DFT results

* Pd3S4 in Fd-3m, #227: DFT (r2SCAN) Vzz(S) 0.72 ×10²¹ V/m², EFG asymmetry parameter η at the S site 0.00, absolute value of the nuclear quadrupole coupling constant of sulfur 1.20 MHz, highest-frequency S NQR line 0.600 MHz
* PdHfTe2 in P21/c, #14: r2SCAN+rVV10 Vzz(Hf) -18.4 ×10²¹ V/m², EFG asymmetry parameter η at the Hf site 0.97, absolute value of the nuclear quadrupole coupling constant of hafnium 1499 MHz, highest-frequency Hf NQR line 289 MHz
* Y3ZrSb4 in Cmmm, #65: r2SCAN+rVV10 Vzz(Zr) 1.07 ×10²¹ V/m², EFG asymmetry parameter η at the Zr site 0.15, absolute value of the nuclear quadrupole coupling constant of zirconium 4.54 MHz, highest-frequency Zr NQR line 1.36 MHz
* IrPdB in Fdd2, #43: DFT (r2SCAN) Vzz(Pd) 1.88 ×10²¹ V/m², EFG asymmetry parameter η at the Pd site 0.56, absolute value of the nuclear quadrupole coupling constant of palladium 30.0 MHz, highest-frequency Pd NQR line 8.53 MHz, Vzz(B) 0.84 ×10²¹ V/m², EFG asymmetry parameter η at the B site 1